Calculated properties

PBEsol gives Ti$_{3}$TaZn$_{2}$ in P$\bar{3}$m1, No. 164 a N(E) within ~0.2 eV of E$_{F}$ of 1.241 states/eV per atom, a Voigt–Reuss–Hill shear modulus of 56.79 GPa, an aggregate Young's modulus Y (VRH) of 149.7 GPa, an elastic stiffness c11 of 218.7 GPa, an elastic stiffness c12 of 119.5 GPa and an elastic stiffness c13 of 76.47 GPa.

TM predicts that Pb$_{2}$Se$_{3}$ in R$\bar{3}$c, No. 167 (ε$_{biax}$ = +1% in the (0001) plane) has a N(E) within ~0.2 eV of E$_{F}$ of 0.844 states/eV per atom.

LDA gives Ta2Si3C4Ge in I-4m2 (-4.5% biaxial strain in the (110) plane) a N(E) within ~0.2 eV of E$_{F}$ of 0.535 states/eV per atom.

LDA predicts that TiMoS$_{4}$ in P$\bar{6}$m2, No. 187 (ε$_{biax}$ = +1% in the (0001) plane) has a N(E) within ~0.2 eV of E$_{F}$ of 0.321 states/eV per atom.

MS2 gives Hf$_{3}$Rh in Fm$\bar{3}$m, No. 225 a N(E) within ~0.2 eV of E$_{F}$ of 1.256 states/eV per atom and a Fermi-surface average of v$_{F}$ of 3.817 10⁵ m/s.

TASK gives LuNi$_{4}$In in F$\bar{4}$3m, No. 216 a N(E) within ~0.2 eV of E$_{F}$ of 0.672 states/eV per atom.

mBEEF predicts that L12 AgCu$_{3}$ in Pm$\bar{3}$m, No. 221 (remark: doubtful) has a N(E) within ~0.2 eV of E$_{F}$ of 0.325 states/eV per atom and a Fermi-surface average of v$_{F}$ of 9.271 10⁵ m/s.

LDA predicts that Ti$_{2}$TaGe$_{2}$Si$_{4}$ in C222, No. 21 has a N(E) within ~0.2 eV of E$_{F}$ of 0.309 states/eV per atom.

HSE06 gives a NiAgF$_{2}$(11$\bar{2}$0) slab in R$\bar{3}$m, No. 166 (slab thickness = 8.7 Å) (remark: doubtful) a N(E) within ~0.2 eV of E$_{F}$ of 0.245 states/eV per atom and a spin polarisation near the Fermi level of -72.62 %.

SCAN gives Heusler Co$_{2}$MnGa a N(E) within ~0.2 eV of E$_{F}$ of 0.620 states/eV per atom, a Fermi-surface average of v$_{F}$ of 2.350 10⁵ m/s, a spin polarisation near the Fermi level of 27.01 % and a highest spin magnetic moment among all atomic sites of 2.839 μ_B. Experiment gives it an ordered moment of 3 μB (L21, for Mn).

PBEsol predicts that LaCoGe in P4/nmm (-2.25% biaxial strain in the (001) plane) has a N(E) within ~0.2 eV of E$_{F}$ of 0.585 states/eV per atom, a spin polarisation near the Fermi level of 40.11 %, a highest spin magnetic moment among all atomic sites of 0.322 μ_B and a ⟨σ$_{∥}$⟩ (tension positive) of -2.831 GPa.

SCAN gives A15 Cr$_{3}$Ge (ε$_{biax}$ = -1.5% in the (111) plane) a N(E) within ~0.2 eV of E$_{F}$ of 0.727 states/eV per atom.